First-principles data

triclinic C22H18Cr2HgO10 in P-1 was studied in r²SCAN+rVV10, where its electron DOS mass m_de equals 9.0 m_e, its N_c at 300 K equals 6.8e+20 cm⁻³, its spacing of the two lowest CBs equals 0.61 eV, its effective hole mass equals 41 m_e, its valence band DOS mass equals 17 m_e and its effective DOS N_v (T = 300 K) equals 1.8e+21 cm⁻³.